r²SCAN predicts that W3V3Ge2 in R32 has a resistivity times mean free path along worst axis of 18.5 ×10⁻¹⁶ Ω m². r²SCAN predicts that Ga2Zn5Mg3 in C2/c has a resistivity times mean free path along worst axis of 18.6 ×10⁻¹⁶ Ω m².